Simulation summary

HfPd6Ga (P4/mmm) / r2SCAN meta-GGA / E_above_hull 1 meV atom⁻¹ / cohesion energy 4.93 eV/atom / DOS at the Fermi level 0.31 per eV per atom / unrenormalised electronic heat capacity coefficient 5.84 mJ/(mol K²) / ρ_calc 12.08 g/cc / heat of formation with spin-orbit effects included -0.703 eV/atom
LaScMgGa (F-43m) / r2SCAN meta-GGA / E_above_hull 120 meV atom⁻¹ / cohesion energy 3.46 eV/atom / DOS at the Fermi level 0.69 per eV per atom / unrenormalised electronic heat capacity coefficient 6.48 mJ/(mol K²) / ρ_calc 4.73 g/cc
Ag₃Ga₂Al₂ (C2/m) / r2SCAN meta-GGA / E_above_hull 75 meV atom⁻¹ / cohesion energy 3.03 eV/atom / DOS at the Fermi level 0.21 per eV per atom / unrenormalised electronic heat capacity coefficient 3.50 mJ/(mol K²) / ρ_calc 6.87 g/cc
Sc6Ge2Se3S (C2/m) / r2SCAN meta-GGA / E_above_hull 12 meV atom⁻¹ / cohesion energy 5.17 eV/atom / DOS at the Fermi level 0.32 per eV per atom / unrenormalised electronic heat capacity coefficient 9.0 mJ/(mol K²) / ρ_calc 4.67 g/cc
FeTaTe₄ (Pmn2₁) / r²SCAN+rVV10 / E_above_hull 19 meV atom⁻¹ / cohesion energy 4.13 eV/atom / DOS at the Fermi level 0.29 per eV per atom / unrenormalised electronic heat capacity coefficient 4.08 mJ/(mol K²) / ρ_calc 8.05 g/cc / heat of formation with spin-orbit effects included -0.250 eV/atom [experiment: density 8.35 g/cm³ (β, single crystal, 295 K, crystal partly transformed by heating to 450 °C, poor refinement, single-crystal X-ray diffraction)]
CoNiSn2 (P2/m) / r2SCAN meta-GGA / E_above_hull 39 meV atom⁻¹ / cohesion energy 4.04 eV/atom / DOS at the Fermi level 0.44 per eV per atom / unrenormalised electronic heat capacity coefficient 4.16 mJ/(mol K²) / ρ_calc 8.68 g/cc / heat of formation with spin-orbit effects included -0.064 eV/atom
La4YGa5 (P4/mmm) / r2SCAN meta-GGA / E_above_hull 74 meV atom⁻¹ / cohesion energy 4.03 eV/atom / DOS at the Fermi level 0.45 per eV per atom / unrenormalised electronic heat capacity coefficient 10.6 mJ/(mol K²) / ρ_calc 6.35 g/cc
CrSb₂Se₄ (C2/m) / r²SCAN+rVV10 / E_above_hull 83 meV atom⁻¹ / cohesion energy 3.28 eV/atom / DOS at the Fermi level 0.19 per eV per atom / unrenormalised electronic heat capacity coefficient 3.22 mJ/(mol K²) / ρ_calc 5.69 g/cc / heat of formation with spin-orbit effects included -0.398 eV/atom
La₈RuIn₂ (C2/m) / r2SCAN meta-GGA / E_above_hull 32 meV atom⁻¹ / cohesion energy 4.23 eV/atom / DOS at the Fermi level 0.89 per eV per atom / unrenormalised electronic heat capacity coefficient 23.0 mJ/(mol K²) / ρ_calc 6.87 g/cc
TiTaC (C2/m) / r2SCAN meta-GGA / E_above_hull 44 meV atom⁻¹ / cohesion energy 7.44 eV/atom / DOS at the Fermi level 0.48 per eV per atom / unrenormalised electronic heat capacity coefficient 3.36 mJ/(mol K²) / ρ_calc 9.95 g/cc / heat of formation with spin-orbit effects included -0.692 eV/atom
La2PbTe (P4/mmm) / r²SCAN+rVV10 / E_above_hull 0.0 meV atom⁻¹ / cohesion energy 4.89 eV/atom / DOS at the Fermi level 0.28 per eV per atom / unrenormalised electronic heat capacity coefficient 2.60 mJ/(mol K²) / ρ_calc 7.28 g/cc / heat of formation with spin-orbit effects included -1.407 eV/atom
LiEu₂Si₃ (C2/m) / r2SCAN meta-GGA / E_above_hull 0.0 meV atom⁻¹ / cohesion energy 3.91 eV/atom / DOS at the Fermi level 0.54 per eV per atom / unrenormalised electronic heat capacity coefficient 7.62 mJ/(mol K²) / ρ_calc 5.05 g/cc
Rb₃Ag₂CdCl₉ (P3̄m1) / r²SCAN+rVV10 / E_above_hull 28 meV atom⁻¹ / cohesion energy 2.96 eV/atom / DOS at the Fermi level 0.22 per eV per atom / unrenormalised electronic heat capacity coefficient 7.7 mJ/(mol K²) / ρ_calc 3.78 g/cc
YRhPd₂B (P4/mmm) / r2SCAN meta-GGA / E_above_hull 96 meV atom⁻¹ / cohesion energy 5.51 eV/atom / DOS at the Fermi level 0.67 per eV per atom / unrenormalised electronic heat capacity coefficient 7.95 mJ/(mol K²) / ρ_calc 9.01 g/cc
Ba₈Pt₃Si₄₃ (R32) / r2SCAN meta-GGA / E_above_hull 0.0 meV atom⁻¹ / cohesion energy 4.65 eV/atom / DOS at the Fermi level 0.23 per eV per atom / unrenormalised electronic heat capacity coefficient 28.6 mJ/(mol K²) / ρ_calc 4.29 g/cc / heat of formation with spin-orbit effects included -0.314 eV/atom
LaZn9In2 (R-3m) / r2SCAN meta-GGA / E_above_hull 120 meV atom⁻¹ / cohesion energy 1.97 eV/atom / DOS at the Fermi level 0.31 per eV per atom / unrenormalised electronic heat capacity coefficient 8.8 mJ/(mol K²) / ρ_calc 7.48 g/cc
BaAg₃Ge (I4mm) / r2SCAN meta-GGA / E_above_hull 60 meV atom⁻¹ / cohesion energy 3.16 eV/atom / DOS at the Fermi level 0.38 per eV per atom / unrenormalised electronic heat capacity coefficient 4.45 mJ/(mol K²) / ρ_calc 7.41 g/cc
V₃Ni₂Ir₃ (Immm) / r2SCAN meta-GGA / E_above_hull 70 meV atom⁻¹ / cohesion energy 5.99 eV/atom / DOS at the Fermi level 0.85 per eV per atom / unrenormalised electronic heat capacity coefficient 16.00 mJ/(mol K²) / ρ_calc 13.64 g/cc / heat of formation with spin-orbit effects included -0.400 eV/atom
L10 PdAu (P4/mmm) / r2SCAN meta-GGA / E_above_hull 16 meV atom⁻¹ / cohesion energy 3.86 eV/atom / DOS at the Fermi level 0.48 per eV per atom / unrenormalised electronic heat capacity coefficient 2.26 mJ/(mol K²) / ρ_calc 15.59 g/cc / heat of formation with spin-orbit effects included -0.105 eV/atom
Nb₂Au (P4/nmm) / r2SCAN meta-GGA / E_above_hull 31 meV atom⁻¹ / cohesion energy 5.56 eV/atom / DOS at the Fermi level 0.77 per eV per atom / unrenormalised electronic heat capacity coefficient 5.43 mJ/(mol K²) / ρ_calc 11.9 g/cc / heat of formation with spin-orbit effects included -0.155 eV/atom
CaRu2Si2 (Fddd) / r2SCAN meta-GGA / E_above_hull 35 meV atom⁻¹ / cohesion energy 5.55 eV/atom / DOS at the Fermi level 0.19 per eV per atom / unrenormalised electronic heat capacity coefficient 2.25 mJ/(mol K²) / ρ_calc 5.41 g/cc
CrMn3Ga2C2 (P3m1) / r2SCAN meta-GGA / E_above_hull 7 meV atom⁻¹ / cohesion energy 4.41 eV/atom / DOS at the Fermi level 0.33 per eV per atom / unrenormalised electronic heat capacity coefficient 6.16 mJ/(mol K²) / ρ_calc 6.90 g/cc
WRh3 (Pmmn) / r2SCAN meta-GGA / E_above_hull 12 meV atom⁻¹ / cohesion energy 6.34 eV/atom / DOS at the Fermi level 0.85 per eV per atom / unrenormalised electronic heat capacity coefficient 8.00 mJ/(mol K²) / ρ_calc 14.53 g/cc / heat of formation with spin-orbit effects included -0.260 eV/atom
Li₃Mn₂PuSe₆ (C2/m) / r2SCAN meta-GGA / E_above_hull 12 meV atom⁻¹ / cohesion energy 3.72 eV/atom / DOS at the Fermi level 0.34 per eV per atom / unrenormalised electronic heat capacity coefficient 9.7 mJ/(mol K²) / ρ_calc 5.66 g/cc / heat of formation with spin-orbit effects included -1.258 eV/atom
Y8Si3PS4 (R-3m) / r2SCAN meta-GGA / E_above_hull 28 meV atom⁻¹ / cohesion energy 5.62 eV/atom / DOS at the Fermi level 0.18 per eV per atom / unrenormalised electronic heat capacity coefficient 6.7 mJ/(mol K²) / ρ_calc 4.29 g/cc
Sr₄Cu₃Au (Pmm2) / r2SCAN meta-GGA / E_above_hull 33 meV atom⁻¹ / cohesion energy 3.02 eV/atom / DOS at the Fermi level 0.58 per eV per atom / unrenormalised electronic heat capacity coefficient 10.88 mJ/(mol K²) / ρ_calc 5.37 g/cc / heat of formation with spin-orbit effects included -0.239 eV/atom
Pd₃IrTe₈ (C2/m) / r²SCAN+rVV10 / E_above_hull 2 meV atom⁻¹ / cohesion energy 3.76 eV/atom / DOS at the Fermi level 0.31 per eV per atom / unrenormalised electronic heat capacity coefficient 8.8 mJ/(mol K²) / ρ_calc 8.64 g/cc / heat of formation with spin-orbit effects included -0.342 eV/atom
CuPuF5 (C2/c) / r2SCAN meta-GGA / E_above_hull 76 meV atom⁻¹ / cohesion energy 4.75 eV/atom / DOS at the Fermi level 0.68 per eV per atom / unrenormalised electronic heat capacity coefficient 11.27 mJ/(mol K²) / ρ_calc 6.05 g/cc / heat of formation with spin-orbit effects included -3.102 eV/atom
SrCu₄Zn₄ (I4/m) / r2SCAN meta-GGA / E_above_hull 36 meV atom⁻¹ / cohesion energy 2.72 eV/atom / DOS at the Fermi level 0.35 per eV per atom / unrenormalised electronic heat capacity coefficient 7.29 mJ/(mol K²) / ρ_calc 6.65 g/cc
ordered Ba₀.₅Ca₀.₅Cu (Amm2) / r2SCAN meta-GGA / E_above_hull 65 meV atom⁻¹ / cohesion energy 3.00 eV/atom / DOS at the Fermi level 0.68 per eV per atom / unrenormalised electronic heat capacity coefficient 3.18 mJ/(mol K²) / ρ_calc 4.43 g/cc
La₃Ru₄Ge₄ (I4̄3m) / r2SCAN meta-GGA / E_above_hull 47 meV atom⁻¹ / cohesion energy 5.47 eV/atom / DOS at the Fermi level 0.84 per eV per atom / unrenormalised electronic heat capacity coefficient 21.7 mJ/(mol K²) / ρ_calc 8.20 g/cc
Sc₃Pd₂Ag₄ (C2/c) / r2SCAN meta-GGA / E_above_hull 68 meV atom⁻¹ / cohesion energy 3.97 eV/atom / DOS at the Fermi level 0.51 per eV per atom / unrenormalised electronic heat capacity coefficient 10.89 mJ/(mol K²) / ρ_calc 8.03 g/cc